First-principles data

Task: estimate the DFT (r2SCAN) result for α-Fe$_{6}$Ga$_{5}$.
Answer: rms vibrational amplitude of iron along a single axis at T = 298 K 0.078 Å and rms vibrational amplitude of gallium along a single axis at T = 298 K 0.088 Å

Task: estimate the r²SCAN+rVV10 result for AgSbSe$_{2}$ (C2/c, No. 15).
Answer: elastic constant C$_{44}$ 10.5 GPa, elastic constant C$_{55}$ 15.1 GPa, elastic constant C$_{66}$ 18.4 GPa, elastic constant C$_{15}$ -3.4 GPa, elastic constant C$_{25}$ -2.0 GPa and elastic constant C$_{35}$ 5.0 GPa

Q: What does hybrid DFT (HSE06) give for silicon replacing hafnium next to silicon replacing hafnium in HfO$_{2}$ (Pca2$_{1}$, No. 29) (remark: the host may rearrange around Si_Hf–Si_Hf(+2))?
A: The (+2/+1) level relative to the valence band maximum is 0.65 eV and the (+2/+1) level's depth below the conduction band minimum is 5.44 eV.

Task: estimate the r²SCAN+U+rVV10 result for Cs$_{2}$VCl$_{4}$F$_{2}$ (C2/m, No. 12).
Answer: E above hull 0.0 meV/atom and density ρ 3.34 g/cm^3

Q: What does PBEsol+DMFT give for Nb$_{4}$ZrC$_{4}$ (I4/m, No. 87)?
A: The maximum dynamically screened moment of a d shell in the paramagnetic state is 0.062 μB, the maximum instantaneous local moment of a d shell is 1.662 μB and the mass enhancement factor is 1.048.

Task: estimate the DFT (r2SCAN) result for Y$_{3}$Pd$_{2}$Zn (P$\bar{3}$m1, No. 164).
Answer: elastic constant C$_{11}$ 127 GPa, elastic constant C$_{12}$ 65.4 GPa, elastic constant C$_{13}$ 63.2 GPa, elastic constant C$_{33}$ 128 GPa, elastic constant C$_{44}$ 31.9 GPa and elastic constant C$_{14}$ 0.2 GPa

Task: estimate the DFT (r2SCAN) result for Sr24SnNb15O64 (R3m).
Answer: ΔE$_{f}$ -3.07 eV/atom

Task: estimate the DFT (r2SCAN) result for YCu5Al7 (Imm2).
Answer: abs. cross section per particle volume (small sphere in water, 400–700 nm) 9.8 μm²/μm³ and abs. cross section per particle volume (small sphere in water, 700–1350 nm) 4.3 μm²/μm³

Task: estimate the r²SCAN with HSE06 band edges result for the Ta$_{2}$AlC–InGaAs$_{2}$(001) interface (remark: this method failed its lab check).
Answer: n-type Schottky barrier height -0.08 eV and p-type Schottky barrier height 0.60 eV

Task: estimate the DFT (r2SCAN) result for GdPt$_{2}$Si (Pnma, No. 62).
Answer: plasma frequency ω$_{p}$ 2.77 eV, root-mean-square Fermi velocity 3.78 ×10⁵ m/s, bulk resistivity × electron mean free path 25.6 ×10⁻¹⁶ Ω m², lowest plasma frequency ω$_{p}$ 2.36 eV, maximum plasma frequency 3.16 eV and resistivity–mean free path product along the best axis 20.6 ×10⁻¹⁶ Ω m²

Task: estimate the r²SCAN+rVV10 result for Hf$_{2}$Sb$_{2}$S$_{7}$ (Imm2, No. 44).
Answer: pressure coefficient of the band gap dE_g/dP -13.2 meV/GPa, calculated ∂E$_{g}$/∂(ln V) 0.11 eV, calculated rate of change of the minimum vertical gap with the natural logarithm of volume 0.64 eV and hydrostatic bulk modulus 8.1 GPa

Task: estimate the DFT (r2SCAN) result for YScV$_{2}$Ge$_{2}$ (I4mm, No. 107).
Answer: maximum local magnetic moment 1.95 μB, magnetization 0.00 T, absolute spin polarisation at the Fermi level 0.00 % and energy gain of the FM state over the most stable alternative spin configuration -206 meV per magnetic atom